Sc7InO12 [Pm] was studied in PBEsol, where its average high-frequency dielectric constant equals 5.631 and its n_avg (long-wavelength limit, mean over directions) equals 2.373.

Within r2SCAN, CuPZr2 [P2_1/m, no. 11] (remark: metallic, and in good metals electrons carry most of the heat) is found to have a ratio of bulk modulus to shear modulus of 1.67, a speed of sound (longitudinal) of 6.39 km/s, a shear-wave speed c_s of 3.69 km/s, a Debye sound velocity v_D of 4.09 km/s, a Debye characteristic temperature of 473 K and an amorphous limit of the lattice thermal conductivity of 1.2 W/(m·K).

Within r2SCAN+rVV10, the 121Sb Mössbauer effect in Cl2O4Rb5Sb [Amm2, no. 38] is found to have an isomer shift (IS) at the Sb site relative to InSb of 6.10 mm/s, a Mössbauer quadrupole coupling of antimony of 1.07 mm/s, an electric field gradient (EFG) V_zz at antimony nuclei of -2.44 ×10²¹ V/m² and a Sb quadrupolar asymmetry parameter η_Q of 0.37.

Within r2SCAN+rVV10, tetragonal Ba3TiS5 (001)/monoclinic Ga2O3 (100) is found to have an interface separation energy of 0.768 J/m2, a shortest nearest-neighbour distance across the interface of 2.25 Å and an interface dipole of -0.934 eV.

Ir3Ni [Imm2, no. 44] was studied in r2SCAN, where its electric field gradient (EFG) V_zz at nickel nuclei equals -1.47 ×10²¹ V/m², its magnitude of C_Q(Ni) equals 5.75 MHz and its highest NQR transition frequency for Ni equals 2.88 MHz.

α-Bi2O5Se was studied in r2SCAN, where its optical dielectric constant equals 4.78.

Mo2NdO9Sb [C2/c, no. 15] was studied in r2SCAN (remark: 4f levels left out), where its ΔE_hull equals 0.0 meV/atom, its ρ equals 4.64 g/cm3 and its formation enthalpy with spin-orbit coupling equals -2.370 eV per atom.

Pd4SnBi [F-43m] was studied in rev-vdW-DF2, where its DOS near E_F (about ±0.2 eV) equals 1.087 states/eV per atom, its c11 equals 114.8 GPa, its c12 equals 130.3 GPa and its c44 equals 2.08 GPa.